Simulation summary

formula & symmetry & theory & remark & result \\
\hline
LiO$_2$RbZn & I$\bar{4}$m2 & SevenNet-l3i5+D3(BJ) (machine-learned potential) & - & unit cell volume (Z = 2) 140.6 Å³ \\
Bi$_2$GeLa$_5$ & Pnma & r2SCAN+rVV10 & - & unit cell volume 1048 Å³; number of formula units Z 4; volume per atom 32.76 Å³ \\
C$_2$CoNb & P4/mmm & DFT-PBEsol & - & unit cell volume 38.99 Å³; number of atoms in the cell 4 \\
C$_4$Si$_2$TaW & P3m1 & DFT-PBEsol & - & unit cell volume (8 atoms) 93.96 Å³; volume per atom 11.75 Å³ \\
CoCr$_4$MnO$_8$ & F$\bar{4}$3m & PBE+U & - & unit cell volume 620.5 Å³; number of formula units Z 4 \\
F$_3$O$_3$PSr$_2$ & P$\bar{1}$ & DFT-r2SCAN & - & unit cell volume 254.7 Å³; number of atoms in the cell 18 \\
alpha-beryllium dihydride & Ibam & r2SCANh & - & unit cell volume 280.4 Å³; number of formula units Z 12 \\
PbTaNb2O6 & Amm2 & MACE-MPA-0 (machine-learned potential) & - & unit cell volume 269.5 Å³; number of atoms in the cell 20; volume per atom 13.48 Å³ \\
CdS$_3$Te$_3$Zn$_5$ & P3m1 & vdW-DF3-opt1 & - & unit cell volume 294.6 Å³; number of atoms in the cell 12 \\
As$_2$AuCuK$_4$ & C2/m & AM05+U & - & unit cell volume 456.3 Å³; number of formula units Z 2 \\
Bi$_7$OsS$_{48}$Sb$_{24}$ & P1 & r2SCAN+rVV10 & - & unit cell volume 1986 Å³; number of formula units Z 1 \\
garnet-type Ca$_3$Ge$_3$In$_2$O$_{12}$ & - & DFT-r2SCAN & - & unit cell volume 2002 Å³; number of formula units Z 8 \\
dolomite-type B$_2$MgO$_6$Sn & - & DFT-PBEsol & - & unit cell volume (hexagonal axes) 288.6 Å³; number of formula units Z 3 \\
CsBr2F & P4/mmm & DFT-r2SCAN & - & unit cell volume 133.6 Å³; number of formula units Z 1 \\
Al$_2$CuIr & Fm$\bar{3}$m & optB88-vdW & - & unit cell volume (16 atoms) 221.9 Å³ \\
ordered Ga$_{0.75}$Al$_{0.25}$Sb$_{0.25}$As$_{0.75}$ & Pmm2 & DFT-HSE06 & - & unit cell volume (8 atoms) 194.7 Å³ \\
Sr2NiRu3Ge4 & C222 & DFT-PBEsol & doubtful: it relaxed to a cell whose proportions differ from the given one's by over 8% & unit cell volume 367.4 Å³; number of atoms in the cell 20 \\
Zr3S2Se4 & R3 & r2SCAN+D3(BJ) & - & unit cell volume (hexagonal axes, 27 atoms) 665.0 Å³ \\
Pd2CuAu & R3m & DFT-r2SCAN & - & unit cell volume (hexagonal axes) 178.3 Å³; number of atoms in the cell 12 \\
Fe$_5$Nb$_2$Zr & R$\bar{3}$m & DFT-r2SCAN & - & unit cell volume (hexagonal axes, 72 atoms) 1042 Å³ \\
L12 AgCu$_3$ & - & OFR2 & - & unit cell volume 50.90 Å³; number of atoms in the cell 4 \\
Rh$_3$SiY$_2$ & R$\bar{3}$m & r2SCAN+SOC & - & unit cell volume (hexagonal axes) 309.7 Å³; number of atoms in the cell 18 \\
AgAlCuNi & Pmmm & MACE-MPA-0 (machine-learned potential) & - & unit cell volume 54.09 Å³; number of formula units Z 1 \\
Al$_2$AsGaP$_2$ & Imm2 & DFT-PBEsol & - & unit cell volume 253.6 Å³; number of formula units Z 2 \\
ClI$_3$Zr & P6$_3$mc & PET-OMAD-S+D3(BJ) (machine-learned potential) & - & unit cell volume 383.6 Å³; number of atoms in the cell 10 \\
Al$_2$C$_2$Hg & P$\bar{3}$m1 & DFT-PBEsol & - & unit cell volume (Z = 1) 64.94 Å³ \\
NaRhSn2 & I-42d & DFT-r2SCAN & - & unit cell volume 398.2 Å³; number of atoms in the cell 16 \\
PdPt5Zn2 & Pbam & DFT-r2SCAN & - & unit cell volume (16 atoms) 235.8 Å³ \\
AlNbTiW & F$\bar{4}$3m & DFT-r2SCAN & - & unit cell volume (16 atoms) 262.6 Å³ \\
Al$_4$As$_5$In$_2$P & Pm & DFT-PBEsol & - & unit cell volume 289.1 Å³; number of atoms in the cell 12 \\
NPtSc & P4/nmm & DFT-r2SCAN & - & unit cell volume (6 atoms) 77.88 Å³; volume per atom 12.98 Å³ \\
ordered In$_{0.5}$Ga$_{0.5}$P & P3m1 & DFT-PBEsol & - & unit cell volume (8 atoms) 181.8 Å³ \\